r2SCAN+rVV10 predicts that glassy Si0.474C0.231N0.295:H (22 at.% H, density 2.728 g/cm³) (remark: a learned potential made the glass) has a Young's modulus of 235 GPa, a mean bond length of 1.826 Å, a formation energy of -0.423 eV/atom and a pressure of 0.66 GPa. r2SCAN+rVV10 predicts that glassy SiC1.041 (density 2.469 g/cm³) (remark: a learned potential made the glass) has a Young's modulus of 219.029 GPa, a mean bond length of 1.929 Å, a formation energy of 0.287 eV/atom and a pressure of -12.281 GPa. r2SCAN+rVV10 predicts that glassy SiC9 (density 2.062 g/cm³) (remark: a learned potential made the glass) has a Young's modulus of 198 GPa, a mean coordination of 3.17, a mean bond length of 1.550 Å, a formation energy of 0.570 eV/atom and a pressure of -1.0 GPa.